r2SCAN+U and HSE06 run on FeGa2F9 (No. 164) finished: low-frequency dielectric constant = 7